Calculated properties

DFT (r2SCAN) gives Sr5CaAl2O8F2 (Fmm2) a Pugh's ratio B/G of 1.61, a speed of sound (longitudinal) of 6.34 km s⁻¹, a speed of sound (transverse waves) of 3.70 km s⁻¹, a mean sound velocity vm of 4.11 km s⁻¹, a characteristic Debye temperature Θ of 510 K and a κph,min of 1.3 W/(m K). DFT (r2SCAN) predicts that Sc2PdAu (P4/mmm) has an atomic volume of 18.6 Å³/atom. DFT (r2SCAN) gives KPbBrF2 (Cmcm) a K 3p electron count per atom (filled states) of 6.0, a centroid of the occupied K 3p PDOS (E_VBM = 0) of -11.24 eV, a Pb 6s electron count per atom (filled states) of 1.9, a centroid of the occupied Pb 6s PDOS (E_VBM = 0) of -5.23 eV, a Pb 6p electron count per atom (filled states) of 0.8 and a centroid of the occupied Pb 6p PDOS (E_VBM = 0) of -2.85 eV. hybrid DFT (HSE06) gives CdAsCl (P21/m) a computed direct band gap of 1.09 eV and a computed band gap with SOC of 0.72 eV. DFT (r2SCAN) predicts that YRuGe (Pnma) has a zz component of the Y electric-field-gradient tensor in its principal axis system of 3.03 ×10²¹ V/m², an EFG asymmetry (Y) of 0.76, a zz component of the Ru electric-field-gradient tensor in its principal axis system of 5.91 ×10²¹ V/m², an EFG asymmetry (Ru) of 0.20, an absolute value of the nuclear quadrupole coupling constant of ruthenium of 65.7 MHz and a highest nuclear quadrupole resonance frequency of ruthenium of 19.6 MHz. PET-OMat-S (machine-learned potential) gives HfWIn4 (F-43m) a lowest q = 0 optical phonon frequency ν_opt (minus sign if imaginary) of -72.58 cm⁻¹. SevenNet-0 (machine-learned potential) predicts that trigonal barium disilicide ((10-10) in-plane biaxial strain of -1.5%) has a lowest q = 0 optical phonon frequency ν_opt (minus sign if imaginary) of 51.12 cm⁻¹. r²SCAN+rVV10 gives non-crystalline B–N–H (45 at.% B, 40 at.% N and 15 at.% H, 2.411 g/cc) (remark: a learned potential made the glass) a harmonic vibrational heat capacity per unit mass at 100 K of 0.155 J g⁻¹ K⁻¹, a harmonic vibrational heat capacity per unit mass at 150 K of 0.331 J g⁻¹ K⁻¹, a harmonic vibrational heat capacity per unit mass at 200 K of 0.527 J g⁻¹ K⁻¹, a harmonic vibrational heat capacity per unit mass at 250 K of 0.723 J g⁻¹ K⁻¹, a harmonic vibrational heat capacity per unit mass at 300 K of 0.908 J g⁻¹ K⁻¹ and a harmonic vibrational heat capacity per unit mass at 400 K of 1.22 J g⁻¹ K⁻¹. hybrid DFT (HSE06) gives CuICl (P-1) a maximum absolute local magnetic moment on Cu (atomic-sphere integration) of 0.52 μB and a maximum absolute local magnetic moment on I (atomic-sphere integration) of 0.18 μB. MS1 predicts that Mg2STe (I-42d) has an E_form of -1.24 eV/atom. DFT (r2SCAN) gives ZrZnIn (P63/mmc) a NN Zn–In separation of 2.62 Å and a NN Zr–Zn separation of 3.09 Å. r²SCAN+rVV10 with HSE06 band edges predicts that Tb on In's site in InGaS3 (Cmc21) (in the growth that favours it most) has a defect formation energy E^f for a mid-gap Fermi level of 0.47 eV. DFT (r2SCAN) predicts that CaY2ZrO6 (R3) (T = 600 K) has an upper cut-off frequency enclosing 50% of the integrated spectral thermal conductivity κ(ω) for 100 nm grains of 78 cm⁻¹ and an upper cut-off frequency enclosing 90% of the integrated spectral thermal conductivity κ(ω) for 100 nm grains of 206 cm⁻¹. r²SCAN with HSE06 band edges gives Cr substituting for C in 4H-silicon carbide (on the 2a site, fractional coordinates 0, 0, 0.19) (remark: further charges may be stable) a no-phonon line energy for hole trapping by the defect in charge state 0 of 2.14 eV, a Franck–Condon relaxation energy on hole trapping by the 0 charge state of 0.51 eV, an average phonon energy for hole capture in charge state 0 of 63 meV, a lower bound to the Huang-Rhys S factor for hole capture at a centre in charge state 0 of 8.2, a classical hole capture barrier (q = 0) of 1.29 eV and a peak emission energy Eem for hole capture at charge 0 (if radiative) of 1.63 eV. r²SCAN+rVV10 predicts that AgBiNpS4 (Imma) has an electron effective mass of 8.30 m₀. r²SCAN+U gives elpasolite Rb2KCrF6 a net magnetization of 0.20 T. DFT (r2SCAN) gives SrRuIrO6 (P312) a computed direct band gap of 0.52 eV. DFT (r2SCAN) predicts that the (0001) LaMgCu2 surface (P63/mmc) (top layer La, then Cu and, on the other side, top layer Cu, then Mg) has a surface energy averaged over both terminations of 0.92 J/m² and an average isotropic surface stress (positive = tensile) of 1.0 N/m. DFT (r2SCAN) gives In2Ga5N7 (I-4m2) a calculated density of 6.428 g/cc, a mean nearest-neighbor separation of 1.986 Å, a unit cell dimension a of 3.269 Å, a unit-cell edge length c of 32.70 Å and a ⟨d⟩ from the N site to its 4 NNs of 2.011 Å. r²SCAN + SOC gives RbSr2BiO5 (Immm) a valence-band spin splitting of 0.00 meV, an α (VB spin splitting) of 0.00 eV Å, a spin-orbit-induced spin splitting in the conduction band of 0.00 meV and a CB spin-splitting coefficient α of 0.00 eV Å. DFT (r2SCAN) predicts that silver(III) oxide (Ag2O3) (Fdd2) has a powder SHG coefficient of 71.6 pm/V, a d_max for E(2ω) ∥ E(ω) of 120 pm/V and a Miller's delta of 0.064 pm/V. r²SCAN + SOC gives BaBiAlS4 (P21/m) a valence-band spin splitting of 0.00 meV, an α (VB spin splitting) of 0.00 eV Å, a spin-orbit-induced spin splitting in the conduction band of 0.00 meV and a CB spin-splitting coefficient α of 0.00 eV Å. DFT (r2SCAN) gives Bi3InMo2O12 (C2/c) an absolute value of the nuclear quadrupole coupling constant of molybdenum of 2.45 MHz and a highest nuclear quadrupole resonance frequency of molybdenum of 0.701 MHz. r²SCAN+rVV10 gives CuMg2InSe4 (Cm) a formation energy relative to the convex hull of 45 meV per atom, a cohesive energy per atom of 3.61 eV/atom and a calculated density of 4.48 g/cc.